DFT results

- I4_1/amd ScPO4(100)/I4_1/amd HfSiO4(100) interface: r2SCAN+rVV10 with HSE06 band edges hole barrier from ScPO4 into HfSiO4 0.0761 eV, electron barrier from HfSiO4 into ScPO4 -0.505 eV
- F-43m GaAs(110)/F-43m InP(110) interface: r2SCAN+rVV10 hole barrier from GaAs into InP 0.32 eV
- Fm-3m BaO(100)/Pm-3m CsPbCl3(100) interface: r2SCAN+rVV10 with HSE06 band edges hole barrier from BaO into CsPbCl3 -1.57 eV, electron barrier from CsPbCl3 into BaO 0.104 eV
- P2_1/c La2SiO5(010)/P-4m2 CdZnTe2(100) [zincblende (110)] interface: r2SCAN+rVV10 with HSE06 band edges hole barrier from La2SiO5 into CdZnTe2 -3.06 eV, electron barrier from CdZnTe2 into La2SiO5 1.66 eV
- Pm-3m KMgF3(110)/Fd-3m Ge(110) interface, lattice match 2: r2SCAN+rVV10 with HSE06 band edges hole barrier from KMgF3 into Ge -7.03 eV, electron barrier from Ge into KMgF3 2.09 eV
- P4_2/nmc HfO2(001)/P2/c ScNbO4(010) interface: r2SCAN+rVV10 with HSE06 band edges hole barrier from HfO2 into ScNbO4 0.13 eV, electron barrier from ScNbO4 into HfO2 1.30 eV
- Imma SiB3(010)/Fd-3m Ge(100) interface, lattice match 2: r2SCAN+rVV10 with HSE06 band edges hole barrier from SiB3 into Ge -0.731 eV, electron barrier from Ge into SiB3 0.788 eV
- Fm-3m PbTe(111)/Fm-3m ZrO2(111) interface: r2SCAN+rVV10 with HSE06 band edges hole barrier from PbTe into ZrO2 3.42 eV, electron barrier from ZrO2 into PbTe -1.19 eV
- Fm-3m MgSe(100)/P-4m2 InGaP2(001) [zincblende (100)] interface, lattice match 3: r2SCAN+rVV10 with HSE06 band edges hole barrier from MgSe into InGaP2 -0.859 eV, electron barrier from InGaP2 into MgSe -0.102 eV
- P63/mmc MoTe2(0001) on P-3m1 La2O2S(0001): r2SCAN+rVV10 with HSE06 band edges hole barrier from MoTe2 into La2O2S 0.607 eV, electron barrier from La2O2S into MoTe2 -2.27 eV
- I4/mmm Rb2HgO2(001)/P2_13 RuSi(100) interface: r2SCAN+rVV10 with HSE06 band edges hole barrier from Rb2HgO2 into RuSi -1.58 eV, electron barrier from RuSi into Rb2HgO2 1.12 eV
- I4/m CsAgO(110) on I-42d CuGaS2(101): r2SCAN+rVV10 with HSE06 band edges hole barrier from CsAgO into CuGaS2 -0.352 eV, electron barrier from CuGaS2 into CsAgO 0.197 eV